Computed values

When Ni4PdSe8 (C2/m) is calculated with r²SCAN, the stiffness coefficient c11 is 53.1 GPa, the stiffness coefficient c12 is 37.2 GPa, the stiffness coefficient c13 is 37.7 GPa, the stiffness coefficient c22 is 139 GPa, the stiffness coefficient c23 is 55.9 GPa and the stiffness coefficient c33 is 134 GPa.

We ran r²SCAN on HfGd2O5 (C2/c) and found that its stiffness coefficient c44 is 30.2 GPa, its stiffness coefficient c55 is 57.3 GPa, its stiffness coefficient c66 is 57.4 GPa, its stiffness coefficient c15 is 16.8 GPa, its stiffness coefficient c25 is 19.6 GPa and its stiffness coefficient c35 is -22.8 GPa.